Formula  Symmetry  Method  Result  experiment
Ru2Be3  P4/mbm  PBEsol, quasi-harmonic to first order, at constant pressure, with the electrons' part, if any  heat capacity at constant pressure at 300 K by PBEsol 93.5 J/(mol K)  -
B1 ScN  -  PBE  mean linear thermal expansion coefficient at 300 K 8.509 10⁻⁶/K; mean Grüneisen parameter at 300 K 1.844; heat capacity at constant pressure at 300 K 38.80 J/(mol K); entropy at 298.15 K 31.18 J/(mol K)  linear thermal expansion coefficient = 8.1 10⁻⁶/K (Debye-Scherrer X-ray diffraction), heat capacity = 37 J/(mol K), standard entropy = 30 J/(mol K)